compound, space group, system, functional, remark, result
diamond-cubic germanium, Fd-3m, pair made of substitutional C and substitutional Sb (CGe–SbGe), HSE06, -, "E_bind (EF at the VBM, energy cost of separating the pair) -0.02 eV; E_bind (EF at midgap, energy cost of separating the pair) -0.02 eV; E_bind (EF at the CBM, energy cost of separating the pair) -0.02 eV; E_bind (neutral pair from neutral constituents, energy cost of separating the pair) -0.02 eV"
ZrAg₂Cl₆, R-3, +1% (0001) biaxial strain, rVV10, without LO-TO splitting, highest phonon wavenumber at q = 0 (without LO–TO splitting) 311 1/cm
InK₄Br₅, I4/m, -, vdW-DF2, doubtful: it includes the strain energy of another functional's geometry, enthalpy of formation -2.01 eV/atom
germania, P3₁21, "Asᵢ diffusion, α-quartz, q=+3", r2SCAN, -, migration barrier Em in the [0 1 0] direction 0.92 eV; upper bound on the 3D migration barrier 0.99 eV
YbRaSi₄N₇, P6₃mc, -, r2SCAN, -, effective mass of electrons 38.00 mₑ
Ga₂Sc₂Gd₂O, I4/mmm, -, r2SCAN, -, EFG Vzz (Gd) 6.24 ×10²¹ V/m²; quadrupole asymmetry parameter for gadolinium 0.00; absolute value of the nuclear quadrupole coupling constant of gadolinium 192 MHz; Gd NQR frequency ν_NQR (highest line) 95.8 MHz; EFG Vzz (Sc) -2.50 ×10²¹ V/m²; quadrupole asymmetry parameter for scandium 0.00
Cu₅Ca₄P₆, Cmcm, -, r2SCAN, -, V/N 17.7 Å3/atom
MnCu₆La₄S₁₀, P-1, -, r2SCAN, -, enthalpy of formation -1.43 eV/atom
lanthanum zirconate, C2/m, "(1 1 1) facet, outermost layer O, subsurface O and La", r2SCAN, -, out-of-plane displacement of outer oxygen atoms (positive away from the slab centre) -0.08 Å
film of trinickel silicide on InAlAs₂(110), -, -, r2SCAN with HSE06 band edges, this method failed its lab check, ΦBn 0.48 eV; ΦBp 0.88 eV
Pd₂HfY, R-3m, -, r2SCAN, -, enthalpy of formation -0.71 eV/atom
delafossite copper gallium oxide, R-3m, -, r2SCAN with HSE06 band edges, -, p-type limit of EF − EV -0.71 eV; n-type doping limit below the CBM 0.66 eV
PbAl₄, I4/m, -, mBEEF, -, enthalpy of formation 0.20 eV/atom
Tl2SrCeS4, P2/m, -, r2SCAN+rVV10, -, enthalpy of formation -1.54 eV/atom
Ti₅HfC₄, P3m1, -, HSE12s, -, calculated band gap 0.00 eV
cubic tin telluride (100) grown on orthorhombic Mg₂PN₃(100), -, -, r2SCAN+rVV10, -, work of separation W_sep 0.61 J m-2; d_min (film–substrate) 2.25 Å; interface dipole potential step ΔV 1.26 eV
Ba4Ce3O10, I4/mmm, -, r2SCAN, -, V/N 18.1 Å3/atom
strontium nickelate, P6₃mc, -, r2SCAN+U, -, absolute value of the nuclear quadrupole coupling constant of nickel 6.36 MHz; Ni NQR frequency ν_NQR (highest line) 3.18 MHz; EFG Vzz (O) -12.9 ×10²¹ V/m²; quadrupole asymmetry parameter for oxygen 0.10; absolute value of the nuclear quadrupole coupling constant of oxygen 7.99 MHz; O NQR frequency ν_NQR (highest line) 2.39 MHz
C9H14N4O, P-1, -, r2SCAN+rVV10, -, elastic constant C24 -3.0 GPa; elastic constant C25 0.4 GPa; elastic constant C26 -0.6 GPa; elastic constant C34 3.5 GPa; elastic constant C35 8.0 GPa; elastic constant C36 -3.9 GPa
Bi₂OSe₂, Cmc2₁, -, r2SCAN+rVV10, -, occupation n_6s per Bi atom 1.9; DOS-weighted average of E − E_VBM over occupied Bi 6s states -9.80 eV; occupation n_6p per Bi atom 1.8; DOS-weighted average of E − E_VBM over occupied Bi 6p states -3.54 eV; occupation n_2p per O atom 4.9; DOS-weighted average of E − E_VBM over occupied O 2p states -3.27 eV
V₂TaC₂, R-3m, -, PET-MAD-S 1.6 (machine-learned potential), -, VRH shear modulus G 165.8 GPa; E_VRH 401.6 GPa; C11 501.2 GPa; C12 97.41 GPa; C13 111.8 GPa; C33 444.2 GPa
Au₂SbTe, R3m, -, r2SCAN, -, DOS at EF with SOC 0.38 per eV per atom
GaKTe₂, I-42d, -, HSE06, -, V/N 37.0 Å3/atom
β-magnesium molybdate, -, "Cu replacing Mo (CuMo) (site 1 of 2), 1 out of 4", r2SCAN, doubtful: two programs disagree under PBEsol, highest spin magnetic moment among all atomic sites 0.882 μ_B